r2SCAN+rVV10 gives AgTe<sub>3</sub>Zn<sub>2</sub> [Cc] a convex hull distance ΔE<sub>hull</sub> of 79 meV per atom, a cohesion energy of 2.64 eV atom⁻¹, a total density of states (TDOS) at E<sub>F</sub> of 0.44 per eV per atom, a γ<sub>band</sub> of 6.18 mJ/(mol K²), a mass density of 5.98 g/cm^3 and a formation enthalpy with spin-orbit coupling of -0.298 eV atom⁻¹.